DFT-r2SCAN predicts that Y<sub>4</sub>IrZn<sub>3</sub> [P4/mmm, no. 123] has a distance to the convex hull of 33 meV per atom, a cohesive energy of the solid of 4.03 eV atom⁻¹, a DOS at the Fermi level of 0.67 per eV per atom, a bare Sommerfeld coefficient of 12.64 mJ/(mol K²), a mass density of 7.06 g/cm^3 and a heat of formation with spin-orbit effects included of -0.516 eV atom⁻¹.
DFT-r2SCAN gives Y<sub>2</sub>RhSn [P4/mmm, no. 123] a distance to the convex hull of 107 meV per atom, a cohesive energy of the solid of 5.03 eV atom⁻¹, a DOS at the Fermi level of 0.54 per eV per atom, a bare Sommerfeld coefficient of 5.08 mJ/(mol K²), a mass density of 7.11 g/cm^3 and a heat of formation with spin-orbit effects included of -0.789 eV atom⁻¹.
DFT-r2SCAN gives Ce<sub>4</sub>NiOS<sub>6</sub> [P6<sub>3</sub>mc, no. 186] a distance to the convex hull of 30 meV per atom, a cohesive energy of the solid of 5.71 eV atom⁻¹, a DOS at the Fermi level of 0.44 per eV per atom, a bare Sommerfeld coefficient of 12.4 mJ/(mol K²) and a mass density of 5.49 g/cm^3.
DFT-r2SCAN gives TmZn [Pm-3m] a distance to the convex hull of 0.0 meV per atom, a DOS at the Fermi level of 0.74 per eV per atom, a bare Sommerfeld coefficient of 3.48 mJ/(mol K²) and a mass density of 9.15 g/cm^3.
PBEsol+DMFT predicts that TaIrCo<sub>4</sub> [F-43m, no. 216] (+1.5% biaxial strain in the (001) plane, other dimensions held) has an electronic specific heat coefficient C<sub>el</sub>/T of 81.18 mJ/(mol K²).
DFT-r2SCAN predicts that Rb2YOs3O12 [R-3m] has a distance to the convex hull of 68 meV per atom, a cohesive energy of the solid of 5.20 eV atom⁻¹, a DOS at the Fermi level of 0.44 per eV per atom, a bare Sommerfeld coefficient of 18.7 mJ/(mol K²), a mass density of 6.05 g/cm^3 and a heat of formation with spin-orbit effects included of -1.650 eV atom⁻¹.
DFT-r2SCAN predicts that CaLa [P-3m1, no. 164] has a distance to the convex hull of 8 meV per atom, a cohesive energy of the solid of 3.00 eV atom⁻¹, a DOS at the Fermi level of 0.84 per eV per atom, a bare Sommerfeld coefficient of 3.98 mJ/(mol K²) and a mass density of 3.61 g/cm^3.
DFT-r2SCAN predicts that Au4Al with Co on 3 of 16 Au sites and Ga on 2 of 4 Al sites (remark: it fails the test of stability) has a (V<sub>compound</sub> − V<sub>elements</sub>)/V<sub>elements</sub> of -2.49 %, a formation energy relative to the pure elements of -0.0807 eV/atom and an energy above the convex hull of competing phases of 0.072 eV/atom.
DFT-r2SCAN gives RbLaMo2O8 [P4/nnc] a vib. entropy (50 K) of 34 J/(mol K), a vib. entropy (100 K) of 100 J/(mol K), a vib. entropy (200 K) of 212 J/(mol K), a vib. entropy (298 K) of 298 J/(mol K), a vib. entropy (600 K) of 475 J/(mol K) and a vib. entropy (1000 K) of 620 J/(mol K).
DFT-r2SCAN predicts that Zr<sub>3</sub>ZnAl<sub>2</sub> [P4/mmm, no. 123] has a distance to the convex hull of 74 meV per atom, a cohesive energy of the solid of 4.70 eV atom⁻¹, a DOS at the Fermi level of 0.93 per eV per atom, a bare Sommerfeld coefficient of 13.14 mJ/(mol K²) and a mass density of 5.75 g/cm^3.
DFT-r2SCAN gives Pd<sub>2</sub>In<sub>3</sub> (In → Zn substitution at 2 of 12 In sites) a (V<sub>compound</sub> − V<sub>elements</sub>)/V<sub>elements</sub> of -6.52 %, a formation energy relative to the pure elements of -0.543 eV/atom and an energy above the convex hull of competing phases of 0.0072 eV/atom.
r2SCAN+rVV10 predicts that Pr2Br5 [P21/m] has a vib. entropy (50 K) of 48.3 J/(mol K), a vib. entropy (100 K) of 126.7 J/(mol K), a vib. entropy (200 K) of 233.8 J/(mol K), a vib. entropy (298 K) of 301.0 J/(mol K), a vib. entropy (600 K) of 421.4 J/(mol K) and a vib. entropy (1000 K) of 509.6 J/(mol K).
r2SCAN+U gives Y<sub>2</sub>AlVO<sub>6</sub> [P2<sub>1</sub>/c, no. 14] a constant-volume heat capacity (Cv, 50 K) of 17 J/(mol K), a constant-volume heat capacity (Cv, 100 K) of 62 J/(mol K), a constant-volume heat capacity (Cv, 200 K) of 143 J/(mol K), a constant-volume heat capacity (Cv, 298 K) of 187 J/(mol K), a constant-volume heat capacity (Cv, 600 K) of 230 J/(mol K) and a constant-volume heat capacity (Cv, 1000 K) of 242 J/(mol K).
PBEsol+DMFT gives LaYRuPd [F-43m] an electronic specific heat coefficient C<sub>el</sub>/T of 7.028 mJ/(mol K²).
r2SCAN+rVV10 gives KTbS<sub>2</sub> [R-3m, no. 166] a vib. entropy (50 K) of 12.8 J/(mol K), a vib. entropy (100 K) of 43.2 J/(mol K), a vib. entropy (200 K) of 95.6 J/(mol K), a vib. entropy (298 K) of 132.0 J/(mol K), a vib. entropy (600 K) of 199.2 J/(mol K) and a vib. entropy (1000 K) of 249.6 J/(mol K).
PBEsol+DMFT gives Ni3Sn-type Ni<sub>3</sub>In (0001) (4.2 Å film) an electronic specific heat coefficient C<sub>el</sub>/T of 61.92 mJ/(mol K²).